Simulation summary

- ordered AuI0.5Br0.5 [P2/c, No. 13]: r2SCAN+rVV10 principal EFG component Vzz at the I site -58.1 ×10²¹ V/m², I-site field-gradient asymmetry parameter 0.51, magnitude of the I quadrupole coupling constant 967 MHz, highest zero-field quadrupole resonance frequency of the I nuclei 277 MHz, principal EFG component Vzz at the Br site -37.2 ×10²¹ V/m², Br-site field-gradient asymmetry parameter 0.66
- Sr3Cu4Zn4 [C2/m, No. 12]: r²SCAN ρλ product along the least favorable axis 17.6 ×10⁻¹⁶ Ω m²
- ScZr2Ga6 [P6/mmm, No. 191]: r²SCAN N(E) within ~0.2 eV of EF 0.334 states/eV per atom
- ordered Nb5Sn1.5Ge1.5 [Fmm2, No. 42]: r²SCAN perceptual lightness L* 78, a* (CIELAB colour) 1, b* coordinate in CIELAB colour space 3, CIE 1976 a,b chroma 3
- Ag5GaAl6 [C2/m, No. 12]: r²SCAN intensity reflection coefficient at 450 nm 73 %, intensity reflection coefficient at 550 nm 73 %, intensity reflection coefficient at 633 nm 78 %, intensity reflection coefficient at 650 nm 78 %
- ordered Sn0.25Ge0.75O2 [Immm, No. 71], O_i: r2SCAN with HSE06 band edges emission FWHM at 300 K for electron capture in charge state +1 0.68 eV
- Nb2CS2–1L-GeS interface: r2SCAN+rVV10 unrelaxed work of separation W_sep 0.333 J/m^2, vertical separation dz at the interface 3.111 Å, work function Φ of the contact 5.782 eV, change in E_vac after adding the 2D layer -0.457 eV
- V5W6Mo [Immm, No. 71]: r²SCAN vanadium 3d occupation number per atom 3.9, EF-referenced center of mass of the occupied V 3d partial DOS -1.64 eV, tungsten 5d occupation number per atom 5.0, EF-referenced center of mass of the occupied W 5d partial DOS -2.28 eV, molybdenum 4d occupation number per atom 5.3, EF-referenced center of mass of the occupied Mo 4d partial DOS -2.75 eV